Calculated properties

Compound; Symmetry; Case; Theory; Result
HfW2N3; P21/m, No. 11; -; HSEsol; D(E) averaged from about 0.4 eV below to about 0.4 eV above E_F 0.198 states/eV per atom
Ti2WAl; P4/mmm, No. 123; -; rMS-RPBEl; D(E) averaged from about 0.4 eV below to about 0.4 eV above E_F 0.642 states/eV per atom
BiO2; I41/amd, No. 141; -; MS-B86bl; "D(E) averaged from about 0.4 eV below to about 0.4 eV above E_F 0.288 states/eV per atom; energy difference ΔE vs. the rutile-type polymorph -3.30 meV/atom"
HfTi2Zn2Al2; C2/m, No. 12; biaxially strained by +2.25% in the (001) plane; WC; D(E) averaged from about 0.4 eV below to about 0.4 eV above E_F 0.776 states/eV per atom
Ni4AuGa3; P4/mmm, No. 123; -; HSE12s; D(E) averaged from about 0.4 eV below to about 0.4 eV above E_F 0.335 states/eV per atom
Zr3Ge; I-4, No. 82; niobium dopant on a zirconium site (Nb(Zr)) (13-fold site), doped with 8.33% niobium; OFR2; D(E) averaged from about 0.4 eV below to about 0.4 eV above E_F 0.941 states/eV per atom
Ag4Sn3Se8; R-3m, No. 166; biaxially strained by -0.8% in the (11-20) plane; LDA; D(E) averaged from about 0.4 eV below to about 0.4 eV above E_F 0.320 states/eV per atom
CaMg2LaAg4; R-3m; neutral La vacancy, 32-atom cell; LDA; D(E) averaged from about 0.4 eV below to about 0.4 eV above E_F 0.527 states/eV per atom